DFT results

[r2SCAN+SOC] Hf₃TaC₄ in No. 139: ΔEf = -1.07 eV per atom
[r2SCAN] Mn₂Pd₄GaSn in No. 166: absorptive part of the interband relative permittivity at 0.5 eV = 92, absorptive part of the interband relative permittivity at 0.75 eV = 31, absorptive part of the interband relative permittivity at 1 eV = 17, absorptive part of the interband relative permittivity at 1.25 eV = 8.8, absorptive part of the interband relative permittivity at 1.5 eV = 8.3, absorptive part of the interband relative permittivity at 2 eV = 7.5
[r2SCAN+U] Mg9V10O24 in P-1: average Bader charge of Mg = 1.74 e, average Bader charge of V = 1.93 e, average Bader charge of O = -1.46 e
[r2SCAN+U+rVV10] MnMo2O8 in P-1: E_exf = 18.7 meV Å⁻², per-atom exfoliation energy = 39 meV/atom, monolayer IP = 9.05 eV, electron affinity (EA) of a single layer = 6.55 eV, vertical distance between the top and bottom atoms of a layer = 5.32 Å
[r2SCAN] MgZr₆Zn₅ in No. 71: absorptive part of the interband relative permittivity at 3 eV = 16, absorptive part of the interband relative permittivity at 5 eV = 5.8
[r2SCAN+rVV10] Cs₂EuSnCl₆ in No. 225: saturation magnetization = 0.24 T
[HSE06] Tl₂HgSiSe₄ in No. 121, ε_biax = +1.5% in the (100) plane: c-axis lattice parameter = 6.888 Å, ρ = 6.926 g cm⁻³, mean nearest-neighbour (NN) spacing = 2.622 Å, minimum distance from Hg to its nearest neighbors = 2.721 Å, distance from mercury to the furthest atom in its first coordination sphere = 2.721 Å, relative change in the (100) interplanar spacing = -1.161 % [experimental value: unstrained Tl2HgSiSe4 (tetragonal, I-42m): a = 8.003, c = 6.688 Å, density 7.39 g/cm³ (X-ray density)]
[r2SCAN+rVV10] Be4N2S in Fd-3m: volume per atom = 8.5 Å³/atom
[HSE06 with spin–orbit coupling] Ba₂InAlO₅ in No. 194, valence-band holes: peak thermoelectric power factor per relaxation time at 300 K = 17 ×10¹⁰ W/(m K² s), peak thermoelectric power factor per relaxation time at 600 K = 30 ×10¹⁰ W/(m K² s), peak thermoelectric power factor per relaxation time at 900 K = 35 ×10¹⁰ W/(m K² s)
[r2SCAN] LaFeZnAl2 in P4/mmm: modulus of rigidity (G) = 49.2 GPa, Young's modulus E = 121 GPa, Poisson's ratio = 0.23, ρ = 5.26 g cm⁻³, B = 74.1 GPa, universal elastic anisotropy index = 2.1
[r2SCAN] Mo₂PdPt₃ in No. 25: per-atom electron population of the occupied Mo(4d) states = 5.1, occupied Mo 4d band centre relative to EF = -3.04 eV, per-atom electron population of the occupied Pd(4d) states = 9.2, occupied Pd 4d band centre relative to EF = -3.64 eV, per-atom electron population of the occupied Pt(5d) states = 8.8, occupied Pt 5d band centre relative to EF = -4.08 eV
[r2SCAN] Cu₂InGaS₄ in No. 121: bulk modulus B = 80 GPa
[r2SCAN] Ba₂IrZnO₆ in No. 225, at p = 3 GPa (remark: not the ground state; doubtful: two programs disagree under PBEsol): magnetic moment = 0.30 μ_B/atom
[r2SCAN+rVV10 with HSE06 band edges] GeAsSe (001)/Li₂ZrF₆ (20-21): valence band offset Ev(GeAsSe) − Ev(Li₂ZrF₆) = 5.75 eV, conduction band offset Ec(GeAsSe) − Ec(Li₂ZrF₆) = -0.957 eV
[r2SCAN] EuB2O4 in Pbcn, at 300 K: frequency below which phonons contribute 50% of κL in 100 nm grains = 387 cm^-1
[r2SCAN] GaAl₄N₅ in No. 82, (100)-oriented surface, t_film = 13.9 Å: surface energy per unit area = 4.38 J/m²